r2SCAN+rVV10 with HSE06 band edges predicts that W(110)/SnS monolayer (remark: the sheet didn't stay whole; this method failed a lab check: a barrier's change between two contacts, against spectra) has an electron barrier height of 0.752 eV and a hole barrier height of 1.385 eV. r2SCAN+rVV10 with HSE06 band edges predicts that SrPd2(111) deposited on In2Ge2O7(110) (remark: this method failed a lab check: a barrier's change between two metals on one substrate) has an electron barrier height of -0.0259 eV and a hole barrier height of 3.90 eV.